DFT results

r2SCAN+rVV10 run on Be(0001)/Re-terminated ReB2(0001) finished: interfacial cleavage energy = 4.76 J/m^2, W_ad (capped at 2γ_metal) = 3.99 J/m^2, θ_c = 0 degrees, film–substrate separation = 1.82 angstrom
r2SCAN+rVV10 run on monoclinic HfO2(11-1)/tetragonal FeF2(110) finished: work of separation (WoS) = 1.91 J/m^2, shortest nearest-neighbor distance across the interface = 1.92 angstrom, interfacial dipole shift = -0.78 eV
r2SCAN+rVV10 run on Pb(111)/TiSi(210) finished: interfacial cleavage energy = 1.16 J/m^2, W_ad (capped at 2γ_metal) = 0.93 J/m^2, θ_c = 0 degrees, film–substrate separation = 2.32 angstrom
r2SCAN+rVV10 run on hexagonal LaGa2(0001)/bcc W(110) finished: work of separation (WoS) = 3.72 J/m^2, shortest nearest-neighbor distance across the interface = 2.64 angstrom, ΔΦ (LaGa2 relative to W) = -0.74 eV
r2SCAN+rVV10 run on tetragonal InGaP2(100) [zincblende (110)]/tetragonal CdSnP2(110) finished: interfacial separation energy per unit area = 1.74 J/m^2, distance between the closest film and substrate atoms = 2.35 angstrom, potential step due to the interface dipole = 0.19 eV
r2SCAN+rVV10 run on orthorhombic SrSn(010)/trigonal GaPO4(10-12) (remark: this method failed a lab check: work of separation) finished: work of separation (WoS) = 1.91 J/m^2
r2SCAN+rVV10 run on hexagonal CdSe(0001)A/hexagonal MoS2(0001), fit 2 finished: work of separation (WoS) = 0.348 J/m^2, shortest nearest-neighbor distance across the interface = 3.19 angstrom, interfacial dipole shift = 0.190 eV
r2SCAN+rVV10 run on tetragonal HfSiS(001)/cubic TaN(100) finished: work of separation (WoS) = 1.12 J/m^2, shortest nearest-neighbor distance across the interface = 2.69 angstrom, ΔΦ (HfSiS relative to TaN) = 1.52 eV
r2SCAN+rVV10 run on cubic ZnS(100)/tetragonal AgTcO4(001) finished: work of separation (WoS) = 0.990 J/m^2, shortest nearest-neighbor distance across the interface = 2.10 angstrom, interfacial dipole shift = 1.53 eV
r2SCAN+rVV10 run on P-6m2 InSe(0001) on R-3m Sr2NI(0001) finished: work of separation (WoS) = 0.15 J/m^2, shortest nearest-neighbor distance across the interface = 3.99 angstrom, interfacial dipole shift = 0.14 eV
r2SCAN+rVV10 run on hexagonal ZrNi3(10-10)/rhombohedral B(10-11) (remark: this method failed a lab check: work of separation) finished: work of separation (WoS) = 4.81 J/m^2
r2SCAN+rVV10 run on tetragonal VNi3(101)/hexagonal MoS2(0001) (remark: this method failed a lab check: work of separation) finished: work of separation (WoS) = 1.80 J/m^2
r2SCAN+rVV10 run on Rh(111)/polar orthorhombic hafnia-structured HfO2(210) (remark: this method failed a lab check: a work of adhesion's change between two substrates) finished: interfacial cleavage energy = 1.46 J/m^2, W_ad (capped at 2γ_metal) = 1.46 J/m^2, θ_c = 117 degrees
r2SCAN+rVV10 run on cubic Mg3NF3(100)/cubic GaAs(100), fit 2 finished: work of separation (WoS) = 1.04 J/m^2, shortest nearest-neighbor distance across the interface = 1.99 angstrom, interfacial dipole shift = -1.94 eV
r2SCAN+rVV10 run on bcc Cr(110)/cubic ZnSe(110) (remark: this method failed a lab check: work of separation) finished: work of separation (WoS) = 2.07 J/m^2
r2SCAN+rVV10 run on cubic LuMg(100)/4H SiC(11-20) (remark: this method failed a lab check: work of separation) finished: work of separation (WoS) = 3.66 J/m^2